Calculations on Cd3SnSe4 in Cmmm with PET-OMat-S (machine-learned potential) yield a unit cell volume of 395.5 Å³ and a number of atoms in the cell of 16.

With PBE, we obtain for orthorhombic TiAlNb5Ru7 in Amm2, no. 38 a unit cell volume of 433.3 Å³ and a number of formula units Z of 2.

Calculations on orthorhombic La2ZnSi in Pmc21, no. 26 with PBEsol yield a unit cell volume (8 atoms) of 202.8 Å³ and a volume per atom of 25.35 Å³.

Calculations on monoclinic LiNbSe3 in C2/m, no. 12 with PBEsol yield a unit cell volume of 423.1 Å³ and a number of formula units Z of 4.

With PBEsol, we obtain for rhombohedral Zn2Ga2O5 in R3m, no. 160 a volume of the unit cell (hexagonal axes, 27 atoms) of 294.8 Å³.

Calculations on monoclinic MnFeNi10 in C2/m, no. 12 with HSEsol yield a cell volume V of 259.7 Å³, a number of formula units Z of 2 and a volume per atom of 10.82 Å³.

Calculations on tetragonal KNi2As2 in I4/mmm, no. 139 with r²SCAN yield a cell volume V (10 atoms) of 201.0 Å³ and a volume per atom of 20.10 Å³.

Calculations on monoclinic ordered CoSi0.5Ge0.5 in P21, no. 4 with r²SCAN yield a unit-cell volume (8 atoms) of 90.02 Å³.

With r²SCAN, we obtain for orthorhombic CaMo2O4 in Cmcm, no. 63 a volume of the unit cell (Z = 4) of 316.1 Å³.

Calculations on monoclinic Fr2Ga2Sb2O in C2/m, no. 12 with PBEsol yield a unit-cell volume (Z = 2) of 429.5 Å³.

Calculations on monoclinic AuGaSe2O8 in C2/m, no. 12 with r²SCAN yield a volume of the unit cell of 364.5 Å³, a number of formula units Z of 2 and a volume per atom of 15.19 Å³.

Calculations on In4Sn in R-3m with r²SCAN yield a cell volume (hexagonal axes, Z = 3) of 402.3 Å³.